First-principles data

Crystal & Space group & Functional & Result \\
\hline
Ga1 In1 N2 & P3m1 & MACE-MPA-0 (machine-learned potential) & volume of the conventional unit cell 55.32 Å³; number of formula units Z 1 \\
Co3 Si8 W1 & Cmmm & GGA-PBE & unit cell volume (24 atoms) 331.8 Å³; volume per atom 13.83 Å³ \\
simple cubic elemental silicon & - & vdW-DF-cx & cell volume 16.41 Å³; number of atoms in the cell 1; volume per atom 16.41 Å³ \\
CaP & P-62m & GGA-PBEsol & volume of the unit cell (Z = 6) 279.6 Å³ \\
B2 RuTi & Pm-3m & RPBE & cell volume V 29.78 Å³; number of formula units Z 1; volume per atom 14.89 Å³ \\
tin(IV) oxide & P6222 & rigid-ion Morse (force field) & unit cell volume (Z = 3) 216.3 Å³ \\
Au2 Cr1 O6 Pt1 & P2/m & r2SCAN+U & volume of the unit cell 116.8 Å³; number of atoms in the cell 10 \\
Bi1 Ga1 Hf1 Pt2 Zr1 & I-4 & r²SCAN & unit cell volume (Z = 4) 508.7 Å³; volume per atom 21.19 Å³ \\
NbSSe & P3m1 & PBE+D3(BJ) & conventional cell volume (12 atoms) 239.5 Å³ \\
Ir1 Li2 Sn1 & F-43m & r2SCAN+rVV10 & volume of the unit cell (Z = 4) 240.2 Å³ \\
Ba1 O12 Sc2 Te4 & P-1 & GGA-PBEsol & volume of the conventional unit cell (Z = 1) 313.5 Å³ \\
cuprous hydride & Fm-3m & AM05 & unit cell volume 55.63 Å³; number of formula units Z 4 \\
cubic NaWO3 & - & r2SCAN+U & conventional cell volume 58.65 Å³; number of formula units Z 1; volume per atom 11.73 Å³ \\
In1 Sc2 Zn1 & P4/mmm & PET-OMAD-S (machine-learned potential) & unit cell volume 79.04 Å³; number of atoms in the cell 4 \\
Ge1 Ir1 Pt1 Si1 & Pmn21 & HSE & conventional cell volume (Z = 2) 120.5 Å³ \\
ScInTe2 & P63/mmc & HSE & unit cell volume 247.4 Å³; number of atoms in the cell 8 \\
I2 La1 N2 Pd3 & Cc & GGA-PBEsol & conventional cell volume (Z = 4) 726.3 Å³; volume per atom 22.70 Å³ \\
Ba1 In4 O8 Sr1 & P1 & GGA-PBEsol & unit cell volume 220.7 Å³; number of formula units Z 1; volume per atom 15.77 Å³ \\
Cr1 Cu2 Se4 Si1 & Fmm2 & MACE-MPA-0 (machine-learned potential) & cell volume (32 atoms) 708.6 Å³ \\
B3 N1 P2 & Cmcm & GFN1-xTB (tight binding) & unit cell volume (24 atoms) 314.6 Å³; volume per atom 13.11 Å³ \\
Al2 As2 Ga1 Sb1 & P3m1 & PET-OMAD-S (machine-learned potential) & cell volume V (6 atoms) 149.3 Å³; volume per atom 24.88 Å³ \\
C10H12N2O4 & P-1 & r2SCAN+D3(BJ) & unit cell volume 239.4 Å³; number of atoms in the cell 28 \\
Mg4 S4 Se1 Zn1 & P1 & PET-OMat-S (machine-learned potential) & unit cell volume (10 atoms) 232.2 Å³ \\
C3 Cr2 N1 Ti2 & R-3m & r²SCAN & cell volume (hexagonal axes) 216.3 Å³; number of atoms in the cell 24 \\